DFT results

formula	space group	system	functional	remark	result
Mo2GaC	P-6m2	-	BLYP	-	density of states within about 0.2 eV of the Fermi level 0.603 states/eV per atom; mean Fermi velocity 3.563 10⁵ m/s
CaZnSi2O6 clinopyroxene	-	Va_Ca defect, optimal growth conditions for forming the defect	r²SCAN with HSE06 band edges	further charges may be stable	formation energy with Fermi level at valence band top (charge -1) 4.89 eV; formation energy with Fermi level at valence band top (charge -2) 6.76 eV
Ti2W2PtC3	No. 194	-	PBEsol	-	density 12.63 g/cm³; energy above competing phases 91 meV/atom; states at Fermi level 0.53 per eV per atom
Mo6RuCo	No. 200	-	PBEsol	-	lowest optical phonon at the zone centre (negative if imaginary) 85.38 cm⁻¹
BaPuF6	No. 225	-	HSE06	-	calculated least direct gap 4.10 eV
Y2GaSi2	No. 127	-	r2SCAN	-	electrons per atom (filled shells, Si 3p) 2.9; band centre from the Fermi level (filled shells, Si 3p) -3.24 eV
C14H12O5	No. 2	-	r²SCAN+rVV10	-	hole mass (at 11° from [110]) 1.6 m_e; hole mass (at 11° from [1−10]) 2.3 m_e
Bi2SiO5	Cmc21	-	an optimally tuned hybrid with spin-orbit coupling	-	calculated band gap 4.4 eV
TiAlCo4	No. 216	-	rev-vdW-DF2	doubtful: it includes the strain energy of another functional's geometry	formation energy -0.3 eV/atom
NaBa3Pu2O9	No. 1	-	r²SCAN+U	-	nearest neighbours (Pu–O) 1.97 Å; nearest neighbours (Na–O) 2.31 Å; nearest neighbours (Ba–O) 2.70 Å
(110)-oriented RaSrCdSb2 surface	No. 36	slab thickness = 9.4 Å	HSE06	-	surface ionization energy 3.3 eV
Li5TaO5	No. 15	electrons as charge carriers	r²SCAN + SOC	-	Seebeck coefficient at 300 K (doping 1e+18 per cm³) -459 μV/K; Seebeck coefficient at 300 K (doping 1e+19 per cm³) -265 μV/K; Seebeck coefficient at 300 K (doping 1e+20 per cm³) -100 μV/K; Seebeck coefficient at 300 K (doping 1e+21 per cm³) -22 μV/K